Calculated properties

With PET-MAD-S 1.6 (machine-learned potential), we obtain for NaCaTlSn (space group F-43m) a unit-cell volume of 438.8 Å³ and a number of formula units Z of 4.

With r2SCAN meta-GGA, we obtain for Zn3Te2Se (space group Cc) a cell volume V (24 atoms) of 636.5 Å³.

Calculations on Ba8AgTa7O16N8 (space group P4mm) with r2SCAN meta-GGA yield a cell volume V (Z = 1) of 566.0 Å³ and a volume per atom of 14.15 Å³.

Calculations on Sc3BC3 (space group P4/mmm) with r2SCAN meta-GGA yield a cell volume V (7 atoms) of 86.27 Å³ and a volume per atom of 12.32 Å³.